DFT results

formula & space group & functional & remark & magnetic moment per formula unit [μB] \\
\hline
Nb4Ni3Zn5 & P6_3/mmc & PBE & - & 0.04 \\
Th3P4-type La3Se4 & - & r2SCAN+D3 & - & 0.00 \\
MgPt2Sn2 & P-4m2 & PBEsol & - & 0.00 \\
bixbyite dinickel trioxide & - & LDA & - & 0.00 \\
LaTiTaO6 & Cc & r²SCAN & - & 0.00 \\
Ti2GeO5 & Pnma & r2SCAN+U & - & 0.00 \\
CrMoSiO6 & P4_2nm & r2SCAN+U & - & 0.00 \\
lithium iron(III) oxide & Pna2_1 & PBE & - & 0.00 \\
RbAgTe2 & I4/mmm & r2SCAN+rVV10 & - & 0.00 \\
Ag2ZnSe2 & P21 & r2SCAN+rVV10 & - & 0.00 \\
CaTi2O4-type ferrosoferric oxide & - & r2SCAN+U & - & 0.00 \\
Li3FeO3 & Pnma & r2SCAN+U & - & 0.00 \\
MnNb2O7 & Cm & r²SCAN & another spin order may be lower & 0.93 \\
ZrPtGa & P-62m & r²SCAN & - & 0.00 \\
Sc2Co & I4/mcm & B3LYP & in its own antiferromagnetic order & 0.00 \\
Rh2Co3 & I4/mmm & PBEsol & - & 5.07 \\
Os2GaAl3 & C2 & r2SCAN+rVV10 & - & 0.00 \\
Ni2TlSb & Cmc2_1 & PBE & - & 0.00 \\
Y2Co2O3S3 & P-4m2 & rSCAN & another spin order may be lower & 1.97 \\
Na2AgBiO4 & P2/m & r²SCAN & - & 0.00 \\
Ni2TiTe2 & C2/m & r2SCAN+rVV10 & - & 0.00 \\
TlWCl6 & P4_2/mmc & r2SCAN+U+rVV10 & the magnetic order is undecided & 1.00 \\
Cs7Ag2Cl10 & I-4m2 & r2SCAN+rVV10 & the magnetic order is undecided & 0.71 \\
Ho2HgPb3 & Amm2 & r²SCAN & 4f moments left out & 0.00 \\